Simulation summary

Task: estimate the r2SCAN result for In12YLa3 (P4/mmm).
Answer: absorptive part of the interband relative permittivity at 0.5 eV 53, absorptive part of the interband relative permittivity at 0.75 eV 26, absorptive part of the interband relative permittivity at 1 eV 43, absorptive part of the interband relative permittivity at 1.25 eV 42, absorptive part of the interband relative permittivity at 1.5 eV 38 and absorptive part of the interband relative permittivity at 2 eV 22

Q: What does HSE06 give for an Ag interstitial defect (Ag_{i}) in Si4N2O5 glass (remark: this method missed its lab check in oxides; a learned potential made the glass; HSE06 spreads holes too much in silica)?
A: The standard deviation of the vertical +1 → 0 trap level above the valence band edge, taken over sites is 0.26 eV, the standard deviation of the vertical 0 → +1 trap level above the valence band edge, taken over sites is 0.40 eV, the standard deviation of the vertical 0 → -1 trap level above the valence band edge, taken over sites is 0.35 eV and the standard deviation of the vertical -1 → 0 trap level above the valence band edge, taken over sites is 1.09 eV.

Task: estimate the r²SCAN + SOC result for SnHgAg2Se2S2 (C2) (remark: The undoped crystal's own electrons and holes change the coefficient by 10 μV/K or more up to 10¹⁸ per cm³ at 300 K, up to 10¹⁹ at 600 K and up to 10²⁰ at 900 K, and the second set's often at heavier doping and lower temperature too. Those values, of which some even have their sign reversed, hang on the gap, and on giving electrons and holes the same relaxation time. r2SCAN usually makes a gap too narrow. HSE06 gives these bands a gap of 0.74 eV).
Answer: σ_3/τ (undoped, 300 K) 0.020 ×10¹⁸ per Ω m s, σ_3/τ (undoped, 600 K) 0.42 ×10¹⁸ per Ω m s and σ_3/τ (undoped, 900 K) 1.4 ×10¹⁸ per Ω m s

Q: What does MVS give for ThLi2K2O4 (C2/m) (biaxially strained by -0.75% in the (001) plane)?
A: The calculated band gap is 4.20 eV.